First-principles data

HSE gives the (001) surface of TaRh (space group P4/nmm) (11.9 Å film) a N(E) within ~0.2 eV of EF of 0.706 states/eV per atom.
r2SCAN+rVV10 predicts that LaCuO2(01-12) on top of hexagonal CdSe(10-10) has a work of interfacial separation of 0.645 J m⁻², a minimum distance across the interface d_min of 2.23 Å and an interfacial dipole of -1.13 eV.
r2SCAN+rVV10 gives La10Se19 (space group No. 86) a modulus of elasticity in shear of 38.3 GPa, a modulus of elasticity of 97.1 GPa, a Poisson's ratio σ of 0.27, a calculated density of 6.27 g/cm³, a bulk modulus of elasticity of 69.6 GPa and an A^U of 0.17.
r²SCAN gives KNiMnS3 (space group No. 11) a magnetization M of 0.0 μB/atom.
r2SCAN+rVV10 predicts that YGeF7 (space group No. 59) has a B0 of 56 GPa.
r²SCAN gives Rb2ZrCl2F4 (space group No. 12) a n(Rb 4p) per atom summed over filled states of 6.0, a mean energy of the filled rubidium 4p states measured from the valence band edge of -7.66 eV, a n(Zr 4d) per atom summed over filled states of 1.6, a mean energy of the filled zirconium 4d states measured from the valence band edge of -2.74 eV, a n(Cl 3p) per atom summed over filled states of 5.6 and a mean energy of the filled chlorine 3p states measured from the valence band edge of -0.54 eV.
r²SCAN gives SrPd4Pt2 (space group I4/mmm) a first-neighbor distance r(Pt–Pt) of 2.66 Å, a first-neighbor distance r(Pd–Pd) of 2.73 Å and a Sr–Pd nearest-neighbor distance of 2.87 Å.
PBEsol on HSE06 bands+SOC gives Ge2Si (space group I41/amd) (+2% biaxial strain in the (110) plane) a hole mobility at room temperature averaged over x, y and z of 17680 cm² V⁻¹ s⁻¹ and a mean in-plane hole mobility at room temperature (plane of strain) of 13350 cm² V⁻¹ s⁻¹.
r2SCAN+U gives Mg2FeSbO6 (space group No. 11) a formation enthalpy of -2.2 eV per atom.
r2SCAN with HSE06 band edges gives Yb on diamond(111) (remark: this method failed its lab check) an electron Schottky barrier of 4.00 eV and a hole Schottky barrier of 1.30 eV.
r²SCAN gives Ca4Pt3Ag (space group R-3m) a Re(ε) at 633 nm of -9.8 and an ε2 at 633 nm of 17.
r²SCAN gives amorphous Mo80Si20 (remark: a learned potential made the glass) a mass density (ρ) of 8.92 g/cm³.
r²SCAN predicts that Bi3O5 (space group No. 2) has a C45 of 4.0 GPa, a C46 of 2.4 GPa and a C56 of 8.2 GPa.
r2SCAN+U+SOC gives TiNb3O6 (space group No. 148) (remark: The undoped crystal's own electrons and holes change the coefficient by 10 μV/K or more up to 10¹⁸ per cm³ at 600 K and up to 10²⁰ at 900 K, and the second set's often at heavier doping and lower temperature too. Those values hang on the gap, and on giving electrons and holes the same relaxation time. HSE06 gives these bands a gap of 1.36 eV) a Seebeck coefficient Sa of the undoped material at 600 K of 242 uV/K, a Seebeck coefficient Sa of the undoped material at 900 K of 177 uV/K, a c-axis Seebeck coefficient αc (undoped, T = 600 K) of -378 uV/K and a c-axis Seebeck coefficient αc (undoped, T = 900 K) of -265 uV/K.
r2SCAN+rVV10 predicts that CuInS2(110) on top of La3TaO7(001) has a minimum distance across the interface d_min of 2.04 Å and an interfacial dipole of 1.69 eV.
GGA-PBEsol gives ZrNiCuAl (space group No. 187) a formation enthalpy of -0.5 eV per atom.
r²SCAN predicts that SrRhCu (space group C2/m) has a Drude plasma energy ħΩ_p of 3.17 eV, an RMS Fermi velocity of 3.89 ×10⁵ m/s, a ρ0λ product of 21.0 ×10⁻¹⁶ Ω m², a lowest plasma frequency ωp of 2.08 eV, a plasma frequency along the direction where it is highest of 4.05 eV and a ρλ along the most favorable axis of 11.8 ×10⁻¹⁶ Ω m².
r²SCAN predicts that the Sn7WO16(110) surface (space group No. 71) has a specific surface energy of 1.1 J m⁻².
r²SCAN gives LaHfSn3 (space group No. 194) an avg. Bader vol. (La) of 25.1 Å3, an avg. Bader vol. (Hf) of 17.0 Å3 and an avg. Bader vol. (Sn) of 31.4 Å3.
r2SCAN+U predicts that CoIn2NpO8 (space group No. 12) has a n(Np 6d) per atom summed over filled states of 1.7, a mean energy of the filled neptunium 6d states measured from the valence band edge of -4.26 eV, a n(Np 5f) per atom summed over filled states of 3.5, a mean energy of the filled neptunium 5f states measured from the valence band edge of -2.74 eV, a n(O 2p) per atom summed over filled states of 4.7 and a mean energy of the filled oxygen 2p states measured from the valence band edge of -2.73 eV.
r2SCAN+rVV10 with HSE06 band edges gives MgO(100) deposited on Ca2Si(100) a valence band offset ΔEv (positive if lower in Ca2Si) of -4.34 eV and a conduction band offset ΔEc (positive if lower in Ca2Si) of 1.68 eV.
HISS predicts that Xe (space group Im-3m) (at 1 GPa) has a theoretical Eg^dir of 7.900 eV and a median ħω of optical transitions of 11.46 eV. When Xe (solid, Fm-3m) at ambient pressure is measured, the band gap is 9.33 eV.
r2SCAN+rVV10 predicts that Rb2ScGaBr6 (space group No. 148) has a zz component of the Br electric-field-gradient tensor in its principal axis system of 14.3 ×10²¹ V/m², an asymmetry parameter η of the Br EFG tensor of 0.08, a Br NQCC (absolute value) of 106 MHz and a highest-frequency Br NQR line of 53.3 MHz.
r²SCAN predicts that the CuCr2O4(110) surface (space group No. 141) (half a plane of Cu termination above 2 O) has an E − E_VBM of occupied surface states of 0.13 eV and a direction-averaged surface stress (tensile positive) of -0.7 N/m.